DFT results

According to r2SCAN, the (11-1) surface of Cs4Hg3ZnIn2Al2Te12 [C2/c] (remark: may be polar) has a surface energy of 0.27 J/m2.

At the HSE06 level, SrInIrO6 [P-31c] shows a computed least direct gap of 0.90 eV.